Within revPBE+D3(BJ), Bi2STe2 in R3m is found to have a volume of the unit cell (hexagonal axes, Z = 3) of 446.5 Å³. Within DFT (r2SCAN), monoclinic CuHf$_{2}$F$_{11}$ in #15 is found to have a volume of the unit cell (Z = 4) of 726.3 Å³. Y2MnCrO6 in P-6m2 was studied in MACE-MPA-0 (machine-learned potential), where its volume of the unit cell equals 129.7 Å³, its number of formula units Z equals 1 and its volume per atom equals 12.97 Å³. Within DFT (PBEsol), orthorhombic Co$_{4}$NiAg in #38 is found to have a volume of the unit cell of 137.3 Å³ and a number of atoms in the cell of 12. Within DFT (r2SCAN), rhombohedral ZnBe$_{4}$Te$_{5}$ in #160 is found to have a volume of the unit cell (hexagonal axes, 30 atoms) of 714.3 Å³ and a volume per atom of 23.81 Å³. tetragonal Zr$_{2}$Sn$_{3}$Al$_{3}$ in #115 was studied in DFT (PBE), where its volume of the unit cell equals 165.7 Å³ and its number of atoms in the cell equals 8. zinc blende HgSe in #216 was studied in AM05, where its volume of the unit cell equals 234.5 Å³ and its number of formula units Z equals 4. Within r²SCAN+U, orthorhombic CuMnVO$_{4}$ in #63 is found to have a volume of the unit cell (28 atoms) of 323.7 Å³. AgGaSiSe4 in I-4 was studied in DFT (LDA), where its volume of the unit cell equals 320.9 Å³ and its number of formula units Z equals 2. monoclinic Zr$_{2}$CoAs in #11 was studied in DFT (r2SCAN), where its volume of the unit cell (8 atoms) equals 141.8 Å³ and its volume per atom equals 17.72 Å³. orthorhombic LaAgPt$_{2}$Tl$_{2}$ in #66 was studied in mBEEF, where its volume of the unit cell (24 atoms) equals 522.6 Å³ and its volume per atom equals 21.77 Å³. tetragonal Nb$_{2}$Ni in #136 was studied in DFT (r2SCAN), where its volume of the unit cell (30 atoms) equals 463.5 Å³. Within DFT (LDA), RbYS2 in R-3m is found to have a volume of the unit cell (hexagonal axes) of 307.1 Å³, a number of atoms in the cell of 12 and a volume per atom of 25.59 Å³. trigonal ZrCr$_{2}$SiC$_{4}$ in #156 was studied in DFT (PBEsol), where its volume of the unit cell (Z = 1) equals 91.24 Å³. monoclinic VSi in #11 was studied in DFT (r2SCAN), where its volume of the unit cell (Z = 4) equals 107.4 Å³. tetragonal ordered Cd$_{0.5}$Zn$_{0.5}$Se in #115 was studied in PET-OMat-S+D3(BJ) (machine-learned potential), where its volume of the unit cell equals 102.2 Å³, its number of atoms in the cell equals 4 and its volume per atom equals 25.54 Å³. Within DFT (r2SCAN), YTaFe2Ru2Sn2 in P-4m2 is found to have a volume of the unit cell of 133.9 Å³ and a number of atoms in the cell of 8. Within DFT (r2SCAN), Ba4HfAs4 in P-43n is found to have a volume of the unit cell of 2557 Å³, a number of formula units Z of 8 and a volume per atom of 35.51 Å³. tetragonal BaRu$_{2}$SiP in #107 was studied in r²SCAN+SOC, where its volume of the unit cell equals 201.8 Å³ and its number of atoms in the cell equals 10. monoclinic Al$_{5}$InGa$_{2}$N$_{2}$As$_{6}$ in #6 was studied in GFN1-xTB (tight binding), where its volume of the unit cell equals 308.9 Å³ and its number of formula units Z equals 1. Within DFT (r2SCAN), WCO in C2/m is found to have a volume of the unit cell of 113.7 Å³ and a number of atoms in the cell of 12. Within DFT (r2SCAN), tetragonal SrTiN$_{2}$ in #122 is found to have a volume of the unit cell (Z = 4) of 249.2 Å³ and a volume per atom of 15.57 Å³. tetragonal AgPN$_{2}$ in #119 was studied in DFT (r2SCAN), where its volume of the unit cell (8 atoms) equals 93.44 Å³. orthorhombic ordered W$_{0.5}$Mo$_{0.5}$Ru in #47 was studied in PET-OMAD-S (machine-learned potential), where its volume of the unit cell equals 57.77 Å³, its number of atoms in the cell equals 4 and its volume per atom equals 14.44 Å³. tetragonal Ta$_{2}$MoIr in #131 was studied in DFT (r2SCAN), where its volume of the unit cell (8 atoms) equals 131.4 Å³. Within DFT (r2SCAN), trigonal Zr$_{4}$Ta$_{2}$C$_{5}$ in #164 is found to have a volume of the unit cell (11 atoms) of 147.0 Å³. Within rVV10, trigonal SeP$_{2}$O$_{6}$F$_{2}$ in #147 is found to have a volume of the unit cell (Z = 1) of 145.9 Å³. C15 HfW$_{2}$ in #227 was studied in DFT (r2SCAN), where its volume of the unit cell (24 atoms) equals 436.8 Å³ and its volume per atom equals 18.20 Å³. Within MACE-MPA-0 (machine-learned potential), orthorhombic Ta$_{2}$RuPt in #65 (remark: doubtful) is found to have a volume of the unit cell of 259.6 Å³ and a number of formula units Z of 4. monoclinic Ga$_{5}$AlAs$_{6}$ in #8 was studied in DFT (PBE), where its volume of the unit cell equals 569.4 Å³ and its number of atoms in the cell equals 24. Within r²SCAN+rVV10, MgCd2Se3 in Cmc21 is found to have a volume of the unit cell (Z = 4) of 661.2 Å³. monoclinic ordered Sn$_{0.125}$Si$_{0.875}$ in #12 was studied in DFT (PBEsol), where its volume of the unit cell (32 atoms) equals 691.9 Å³.